Computed values

formula; space group; system; functional; enthalpy of formation [eV atom⁻¹]; experiment
ZrS2; R-3m; sheet, 1 layer; r²SCAN+D3(BJ)-ATM; -1.81; -
D022 Ni3Al; -; -; PET-OMat-S (machine-learned potential); -0.41; Ni3Al (Cu3Au type, Pm-3m): formation enthalpy = -37.6 kcal/mol
GeSiB38As38; P3; -; HSE; -0.09; -
Ba3Y2O5Cl2; I4/mmm; -; r²SCAN; -3.32; -